With PET-MAD-S 1.6 (machine-learned potential), we obtain for trigonal LiLaPt$_2$Al$_2$ (#164) a cell volume of 112.7 Å³ and a number of formula units Z of 1.

Calculations on monoclinic Hf$_2$ZrTiO$_8$ (#8) with GGA-PBEsol yield a volume of the conventional unit cell of 318.6 Å³ and a number of formula units Z of 2.

With r²SCAN, we obtain for rhombohedral Sr$_4$FeOS$_4$ (#166) a volume of the unit cell (hexagonal axes) of 1437 Å³ and a number of atoms in the cell of 60.

Calculations on orthorhombic Ba$_2$YCu$_4$O$_8$ (Y-124) (#65) with BLYP yield a volume of the conventional unit cell (30 atoms) of 434.7 Å³.

With r²SCAN, we obtain for RuSiAsP (Pnma) a unit cell volume (Z = 4) of 261.9 Å³.

Calculations on tetragonal NaCaCu$_2$H$_6$ (#123) with r²SCAN yield a unit cell volume of 88.60 Å³, a number of formula units Z of 1 and a volume per atom of 8.860 Å³.

With PET-OMat-S (machine-learned potential), we obtain for Au (Fm-3m) a unit cell volume (4 atoms) of 71.76 Å³.

With SevenNet-l3i5 (machine-learned potential), we obtain for rutile-type zirconium dioxide a cell volume (Z = 2) of 79.99 Å³ and a volume per atom of 13.33 Å³.